Computed values

Task: estimate the PBEsol result for Zn<sub>5</sub>CdTe<sub>6</sub> [#156].
Answer: volume of the conventional unit cell (Z = 1) 347.2 Å³ and volume per atom 28.93 Å³

Q: What does r2SCAN give for InCu<sub>2</sub>Ba [#51]?
A: The cell volume (8 atoms) is 189.8 Å³ and the volume per atom is 23.73 Å³.

Task: estimate the HSE06 result for AlIn<sub>6</sub>P<sub>6</sub>Sb [#160].
Answer: cell volume (hexagonal axes) 1096 Å³ and number of formula units Z 3

Task: estimate the r2SCAN+rVV10 result for TiSiSe<sub>3</sub> [#12].
Answer: unit cell volume (Z = 4) 458.6 Å³

Task: estimate the PET-OMAD-S (machine-learned potential) result for AuBa<sub>2</sub>P [#166].
Answer: conventional cell volume (hexagonal axes, Z = 3) 419.0 Å³

Task: estimate the r2SCAN result for AuFr<sub>5</sub>Br<sub>4</sub> [#139].
Answer: unit cell volume (Z = 2) 1035 Å³

Task: estimate the PBEsol result for Hg<sub>6</sub>S<sub>2</sub>SeTe<sub>3</sub> [#156].
Answer: unit cell volume 364.7 Å³ and number of formula units Z 1

Q: What does r2SCAN give for Sn<sub>3</sub>Zr<sub>2</sub>Sc<sub>4</sub>N<sub>3</sub> [#15]?
A: The unit-cell volume (Z = 4) is 820.3 Å³ and the volume per atom is 17.09 Å³.

Task: estimate the r2SCAN result for Hf4O [R-3].
Answer: cell volume (hexagonal axes) 819.0 Å³ and number of atoms in the cell 45

Q: What does HSE06 give for RbI<sub>3</sub> [#62]?
A: The volume of the unit cell (16 atoms) is 763.7 Å³.

Q: What does PBE give for PdPtTe2 [R3m]?
A: The conventional cell volume (hexagonal axes) is 284.6 Å³ and the number of atoms in the cell is 12.

Q: What does r2SCAN+D3(BJ) give for MgBr<sub>2</sub> [#166]?
A: The volume of the unit cell (hexagonal axes, 9 atoms) is 239.2 Å³.

Q: What does PBEsol give for Mn<sub>2</sub>C [#140]?
A: The cell volume is 100.5 Å³ and the number of formula units Z is 4.

Task: estimate the r2SCAN result for Rh<sub>3</sub>BaGe<sub>2</sub> [#74].
Answer: cell volume V (24 atoms) 436.6 Å³

Q: What does PBEsol give for SnAuCo<sub>2</sub> [#123]?
A: The conventional cell volume (4 atoms) is 56.13 Å³.

Q: What does r2SCAN give for Ga<sub>2</sub>MnSe<sub>2</sub>S<sub>2</sub> [#5]?
A: The cell volume V (14 atoms) is 329.0 Å³.